First-principles data

* KTl₂NdI₆ in R3: r2SCAN+rVV10 shifted to the HSE06 gap (remark: 4f levels left out) direct absorption edge (α = 1 μm⁻¹) 3.78 eV, computed absorption onset relative to the band gap 0.08 eV, direct absorption edge (α = 10 μm⁻¹) 3.94 eV, direct absorption coefficient at 589 nm 0.00 per μm, photovoltaic efficiency limit of a 0.5 μm film from direct optical transitions 0.3 %
* Pt(NH₃)₄Cl₂ in I4/mmm: r2SCAN+rVV10 shifted to the HSE06 gap direct absorption edge (α = 1 μm⁻¹) 5.55 eV, computed absorption onset relative to the band gap 1.29 eV, direct absorption edge (α = 10 μm⁻¹) 5.72 eV, direct absorption coefficient at 589 nm 0.00 per μm, photovoltaic efficiency limit of a 0.5 μm film from direct optical transitions 0.0 %
* BaPb₂HgF₈ in Pmmm: r2SCAN shifted to the HSE06 gap direct absorption edge (α = 1 μm⁻¹) 4.52 eV, computed absorption onset relative to the band gap 0.50 eV, direct absorption edge (α = 10 μm⁻¹) 4.90 eV, direct absorption coefficient at 589 nm 0.00 per μm, photovoltaic efficiency limit of a 0.5 μm film from direct optical transitions 0.0 %
* Ca₂MgWO₆ in C2/m: r2SCAN shifted to the HSE06 gap direct absorption edge (α = 1 μm⁻¹) 4.94 eV, computed absorption onset relative to the band gap 0.26 eV, direct absorption edge (α = 10 μm⁻¹) 5.16 eV, direct absorption coefficient at 589 nm 0.00 per μm, photovoltaic efficiency limit of a 0.5 μm film from direct optical transitions 0.0 %
* Sr₂SnSe₄ in Ama2: r2SCAN+rVV10 shifted to the HSE06 gap direct absorption edge (α = 1 μm⁻¹) 2.95 eV, computed absorption onset relative to the band gap 0.07 eV, direct absorption edge (α = 10 μm⁻¹) 3.20 eV, direct absorption coefficient at 589 nm 0.00 per μm, photovoltaic efficiency limit of a 0.5 μm film from direct optical transitions 5.2 %
* La₄AuO₄I₃ in Amm2: r2SCAN+rVV10 shifted to the HSE06 gap direct absorption edge (α = 1 μm⁻¹) 3.39 eV, computed absorption onset relative to the band gap 0.19 eV, direct absorption edge (α = 10 μm⁻¹) 3.52 eV, direct absorption coefficient at 589 nm 0.00 per μm, photovoltaic efficiency limit of a 0.5 μm film from direct optical transitions 1.6 %
* K2Hf(BO3)2 in R-3m: r2SCAN shifted to the HSE06 gap direct absorption edge (α = 1 μm⁻¹) 7.01 eV, computed absorption onset relative to the band gap 1.17 eV, direct absorption edge (α = 10 μm⁻¹) 7.22 eV, direct absorption coefficient at 589 nm 0.00 per μm, photovoltaic efficiency limit of a 0.5 μm film from direct optical transitions 0.0 %
* trirutile Fe₂TeO₆: r2SCAN+U shifted to the HSE06 gap direct absorption edge (α = 1 μm⁻¹) 3.55 eV, computed absorption onset relative to the band gap 0.24 eV, direct absorption edge (α = 10 μm⁻¹) 3.96 eV, direct absorption coefficient at 589 nm 0.00 per μm, photovoltaic efficiency limit of a 0.5 μm film from direct optical transitions 1.0 %
* RbK3As2O5 in Cm: r2SCAN shifted to the HSE06 gap direct absorption edge (α = 1 μm⁻¹) 4.64 eV, computed absorption onset relative to the band gap 0.09 eV, direct absorption edge (α = 10 μm⁻¹) 4.81 eV, direct absorption coefficient at 589 nm 0.00 per μm, photovoltaic efficiency limit of a 0.5 μm film from direct optical transitions 0.0 %
* NaSb₃F₁₀ in P6₃: r2SCAN shifted to the HSE06 gap direct absorption edge (α = 1 μm⁻¹) 6.40 eV, computed absorption onset relative to the band gap 0.07 eV, direct absorption edge (α = 10 μm⁻¹) 6.49 eV, direct absorption coefficient at 589 nm 0.00 per μm, photovoltaic efficiency limit of a 0.5 μm film from direct optical transitions 0.0 %
* C3H9AlCl2OSi in P21/c: r2SCAN+rVV10 shifted to the HSE06 gap direct absorption edge (α = 1 μm⁻¹) 7.21 eV, computed absorption onset relative to the band gap 0.28 eV, direct absorption edge (α = 10 μm⁻¹) 8.19 eV, direct absorption coefficient at 589 nm 0.00 per μm, photovoltaic efficiency limit of a 0.5 μm film from direct optical transitions 0.0 %
* K₂SnCl₂F₄ in I4/mmm: r2SCAN shifted to the HSE06 gap direct absorption edge (α = 1 μm⁻¹) 6.39 eV, computed absorption onset relative to the band gap 0.28 eV, direct absorption edge (α = 10 μm⁻¹) 7.03 eV, direct absorption coefficient at 589 nm 0.00 per μm, photovoltaic efficiency limit of a 0.5 μm film from direct optical transitions 0.0 %
* C₁₅H₃₀O₄ in P1: r2SCAN+rVV10 shifted to the HSE06 gap direct absorption edge (α = 1 μm⁻¹) 7.14 eV, computed absorption onset relative to the band gap 0.25 eV, direct absorption edge (α = 10 μm⁻¹) 8.32 eV, direct absorption coefficient at 589 nm 0.00 per μm, photovoltaic efficiency limit of a 0.5 μm film from direct optical transitions 0.0 %
* LiPbNpBr6 in P-31c: r2SCAN+rVV10 shifted to the HSE06 gap direct absorption edge (α = 1 μm⁻¹) 3.45 eV, computed absorption onset relative to the band gap 0.10 eV, direct absorption edge (α = 10 μm⁻¹) 4.18 eV, direct absorption coefficient at 589 nm 0.00 per μm, photovoltaic efficiency limit of a 0.5 μm film from direct optical transitions 1.1 %
* Na₂GeBr₄ in Pbam: r2SCAN+rVV10 shifted to the HSE06 gap direct absorption edge (α = 1 μm⁻¹) 3.70 eV, computed absorption onset relative to the band gap 0.26 eV, direct absorption edge (α = 10 μm⁻¹) 4.20 eV, direct absorption coefficient at 589 nm 0.00 per μm, photovoltaic efficiency limit of a 0.5 μm film from direct optical transitions 0.5 %
* La3FeAlS7 in P63: r2SCAN shifted to the HSE06 gap direct absorption edge (α = 1 μm⁻¹) 3.57 eV, computed absorption onset relative to the band gap 0.93 eV, direct absorption edge (α = 10 μm⁻¹) 3.77 eV, direct absorption coefficient at 589 nm 0.00 per μm, photovoltaic efficiency limit of a 0.5 μm film from direct optical transitions 1.7 %